{"compound": "Cl10Cs4Mg3", "space_group": "I4/mmm", "method": "r²SCAN+rVV10", "basal-plane hole effective mass [m0]": 2.2}
{"compound": "InS6Tb3", "space_group": "Pnnm", "method": "DFT (r2SCAN)", "hole effective mass along b [m0]": 1.1, "hole effective mass along c [m0]": 1.6, "m*h,a [m0]": 1.8}
{"compound": "Na3Li3ZnF8", "space_group": "R-3m", "method": "DFT (r2SCAN)", "basal-plane hole effective mass [m0]": 6.7, "hole effective mass along c [m0]": 14}
{"compound": "AlBrCl4Pb", "space_group": "C2/m", "method": "r²SCAN+rVV10", "valence-band hole effective mass at an angle of 2° to c [m0]": 1.4, "hole effective mass along b [m0]": 1.5, "hole effective mass mh* at 2° from the (100) normal [m0]": 10}